Computed values

According to r2SCAN with the coupling to phonons, Ge2 Sc1 Y2 (P4/mbm, no. 127) has a Sommerfeld coefficient γ in r2SCAN of 15.07 mJ/(mol K²).
At the r2SCAN with the coupling to phonons level, N8 Sc3 Ti5 (R-3m, no. 166) shows a Sommerfeld coefficient γ in r2SCAN of 20.52 mJ/(mol K²).
At the r2SCAN with the coupling to phonons level, Sc1 Se2 Tb1 (R-3m, no. 166) shows a Sommerfeld coefficient γ in r2SCAN of 9.30 mJ/(mol K²).